[r2SCAN meta-GGA] WFeP in Pnma: conventional cell volume (12 atoms) = 142.6 Å³, volume per atom = 11.88 Å³
[GGA-PBEsol] TaNb2P3 in C2/m: conventional cell volume = 377.7 Å³, number of atoms in the cell = 24